[r2SCAN+rVV10] C₁₂H₁₆N₂O₄Se in C2: electron effective mass m* = 2.30 m_e
[r2SCAN+U] KTl2Ni2F7 in I4/mmm: electron effective mass m* = 0.92 m_e
[r2SCAN+U] LiCr₂SbO₆ in R3: electron effective mass m* = 1.80 m_e
[r2SCAN meta-GGA] Gd2ZnTiO6 in P21/c: electron effective mass m* = 2.90 m_e
[SCAN] Kr (krypton) in Fm3̄m: electron effective mass m* = 0.52 m_e [measured: Kr (solid, Fm-3m): electron mass 0.5 m_e (from Wannier series of methyl iodide impurity, impurity absorption spectra)]
[optB86b-vdW] C10H12As2 in P-1 (remark: doubtful): electron effective mass m* = 3.24 m_e
[r2SCAN meta-GGA] Tl3MgHg2F9 in P-3m1: electron effective mass m* = 2.20 m_e
[r2SCAN meta-GGA] Ba₂SrMoO₆ in P2₁/c: electron effective mass m* = 1.00 m_e
[r2SCAN+U] ZnCoPdO₄ in Imma: electron effective mass m* = 0.46 m_e
[r2SCAN meta-GGA] LiLuOSe in P4/nmm: electron effective mass m* = 0.80 m_e
[r2SCAN meta-GGA] Ca₆SeS₅ in C2/m (remark: doubtful): electron effective mass m* = 0.42 m_e
[r2SCAN meta-GGA] NaBaAgGeSe₄ in I4̄ (remark: doubtful): electron effective mass m* = 0.63 m_e